TiSnSb (titanium tin antimonide) (No. 70) / PBEsol+DMFT at 600 K with a fixed double counting / magnetic-ion PDOS normalized to the total DOS at the poorer DMFT gap edge (0 when the gap is absent or determined by a wide band): 0.00 % / electronic heat capacity coefficient by DMFT: 5.28 mJ/(mol K²)
C15 TiCo<sub>2</sub> (No. 227) / PBEsol+DMFT / electronic specific heat coefficient: 15.177 mJ/(mol K²)
Y3Rh2 (I4/mcm) / DFT-r2SCAN / energy above the hull (EAH): 10 meV per atom / cohesive energy per atom: 5.40 eV atom⁻¹ / density of states at the Fermi level: 0.58 per eV per atom / γ<sub>band</sub>: 6.85 mJ/(mol K²) / D<sub>calc</sub>: 6.89 g cm⁻³
V<sub>6</sub>InGa intermetallic (No. 200), double counting: fixed, bands: pbesol, kelvin: 600 / PBEsol+DMFT at 600 K with a fixed double counting / magnetic-ion PDOS normalized to the total DOS at the poorer DMFT gap edge (0 when the gap is absent or determined by a wide band): 0.00 % / electronic heat capacity coefficient by DMFT: 80.0 mJ/(mol K²)
BaAuSn4 (Cmcm) / DFT-r2SCAN / energy above the hull (EAH): 128 meV per atom / cohesive energy per atom: 3.42 eV atom⁻¹ / density of states at the Fermi level: 0.47 per eV per atom / γ<sub>band</sub>: 6.66 mJ/(mol K²) / D<sub>calc</sub>: 7.75 g cm⁻³ / ΔH<sub>f</sub> (incl. SOC): -0.344 eV atom⁻¹
NbAuLi intermetallic (No. 67), under an applied pressure of 9 GPa / PBEsol+DMFT / electronic specific heat coefficient: 4.134 mJ/(mol K²)
Tl<sub>5</sub>Hg<sub>2</sub>I<sub>4</sub>Br<sub>5</sub> (No. 140) / r2SCAN+rVV10 / S<sub>vib</sub>(50 K): 286 J/(mol K) / S<sub>vib</sub>(100 K): 520 J/(mol K) / S<sub>vib</sub>(200 K): 782 J/(mol K) / S<sub>vib</sub>(298 K): 939 J/(mol K) / S<sub>vib</sub>(600 K): 1218 J/(mol K) / S<sub>vib</sub>(1000 K): 1421 J/(mol K)
a-Se<sub>0.6</sub>Ge<sub>0.25</sub>Sb<sub>0.15</sub> / r2SCAN+rVV10 (remark: a learned potential made the glass) / S<sub>vib</sub> at T = 300 K: 5.02 k_B per atom / zero-point energy (ZPE): 25.7 meV per atom
a-Si<sub>0.44</sub>Te<sub>0.37</sub>Ge<sub>0.19</sub> / r2SCAN+rVV10 (remark: a learned potential made the glass) / S<sub>vib</sub> at T = 300 K: 4.15 k_B per atom / zero-point energy (ZPE): 37.8 meV per atom
amorphous Si47Na28B25 oxide / r2SCAN+rVV10 (remark: a learned potential made the glass) / S<sub>vib</sub> at T = 300 K: 1.96 k_B per atom / zero-point energy (ZPE): 100 meV per atom
Ca<sub>4</sub>Cu<sub>5</sub>Ge<sub>3</sub> (calcium copper germanide) (No. 8) / DFT-r2SCAN / energy above the hull (EAH): 46 meV per atom / cohesive energy per atom: 3.68 eV atom⁻¹ / density of states at the Fermi level: 0.25 per eV per atom / γ<sub>band</sub>: 7.1 mJ/(mol K²) / D<sub>calc</sub>: 5.11 g cm⁻³
VCrIr6 (P4/mmm) / PBEsol+DMFT / electronic specific heat coefficient: 34.104 mJ/(mol K²)
Nb<sub>2</sub>Co<sub>8</sub>NiGa intermetallic (No. 156) / PBEsol+DMFT / electronic specific heat coefficient: 73.42 mJ/(mol K²)
ScCo<sub>5</sub>P<sub>3</sub> (scandium cobalt phosphide) (No. 62) / DFT-r2SCAN / energy above the hull (EAH): 0.0 meV per atom / cohesive energy per atom: 4.99 eV atom⁻¹ / density of states at the Fermi level: 0.27 per eV per atom / γ<sub>band</sub>: 5.76 mJ/(mol K²) / D<sub>calc</sub>: 6.95 g cm⁻³
YbPdGa2 (Cmcm) / DFT-r2SCAN / energy above the hull (EAH): 0.0 meV per atom / cohesive energy per atom: 3.72 eV atom⁻¹ / density of states at the Fermi level: 0.91 per eV per atom / γ<sub>band</sub>: 8.60 mJ/(mol K²) / D<sub>calc</sub>: 9.49 g cm⁻³ / ΔH<sub>f</sub> (incl. SOC): -0.778 eV atom⁻¹
Sr<sub>2</sub>ScPd<sub>3</sub>As<sub>4</sub> (strontium scandium palladium arsenide) (No. 115) / DFT-r2SCAN / energy above the hull (EAH): 76 meV per atom / cohesive energy per atom: 4.14 eV atom⁻¹ / density of states at the Fermi level: 0.38 per eV per atom / γ<sub>band</sub>: 9.1 mJ/(mol K²) / D<sub>calc</sub>: 6.67 g cm⁻³
LaAg2Sn2 (I4/mmm) / DFT-r2SCAN / energy above the hull (EAH): 0.0 meV per atom / cohesive energy per atom: 3.71 eV atom⁻¹ / density of states at the Fermi level: 0.26 per eV per atom / γ<sub>band</sub>: 3.00 mJ/(mol K²) / D<sub>calc</sub>: 7.97 g cm⁻³ / ΔH<sub>f</sub> (incl. SOC): -0.476 eV atom⁻¹
Ta<sub>3</sub>Nb<sub>2</sub>CrC<sub>6</sub> (tantalum niobium chromium carbide) (No. 156), -1.5% strain applied along the [1-100] axis / PBEsol+DMFT / electronic specific heat coefficient: 40.25 mJ/(mol K²)
Y<sub>4</sub>As<sub>2</sub>PSe (No. 10) / DFT-r2SCAN / energy above the hull (EAH): 10 meV per atom / cohesive energy per atom: 5.46 eV atom⁻¹ / density of states at the Fermi level: 0.20 per eV per atom / γ<sub>band</sub>: 3.84 mJ/(mol K²) / D<sub>calc</sub>: 5.32 g cm⁻³
Y<sub>5</sub>Nb<sub>2</sub>O<sub>12</sub> (yttrium niobium oxide) (No. 12), ε<sub>biax</sub> = -1% in the (001) plane / PBEsol+DMFT / electronic specific heat coefficient: 3.89 mJ/(mol K²)
CrB-type VB / DFT-r2SCAN / minimum optical phonon frequency ω<sub>min</sub> at the Γ point (imaginary modes negative): 284.8 cm^-1 / average linear thermal expansion coefficient at 300 K: 4.961 ppm/K / macroscopic Grüneisen parameter at 300 K: 1.393 / constant-pressure heat capacity at 300 K: 33.32 J/(mol K) / third-law entropy at 298.15 K: 23.46 J/(mol K) [experiment: heat capacity 36.02 J/(mol K) (298 K), standard entropy 28 J/(mol K) (298 K)]
RhTiRuO<sub>6</sub> (rhodium titanium ruthenium oxide) (No. 163) / DFT-r2SCAN / energy above the hull (EAH): 76 meV per atom / cohesive energy per atom: 5.49 eV atom⁻¹ / density of states at the Fermi level: 0.02 per eV per atom / γ<sub>band</sub>: 0.45 mJ/(mol K²) / D<sub>calc</sub>: 6.29 g cm⁻³
Dy6Cu16Al7 (Fm-3m) / DFT-r2SCAN / energy above the hull (EAH): 0.0 meV per atom / density of states at the Fermi level: 0.43 per eV per atom / γ<sub>band</sub>: 29.6 mJ/(mol K²) / D<sub>calc</sub>: 7.90 g cm⁻³ / net magnetisation without the 4f contribution: 0.67 μB per formula unit
cubic perovskite BaNbO<sub>3</sub> (No. 221) / PBEsol+DMFT / electronic specific heat coefficient: 4.575 mJ/(mol K²)